Calculated properties

Ti<sub>2</sub>Ge (space group P-62m) by r2SCAN => formation energy -0.67 eV atom⁻¹
LiAg<sub>2</sub>VO<sub>4</sub> (space group I-4) by r2SCAN => formation energy -1.68 eV atom⁻¹